crystal, symmetry, theory, enthalpy of formation [eV atom⁻¹]
Ag3CuS2, "I4_1/a, tetragonal", r2SCAN, -0.15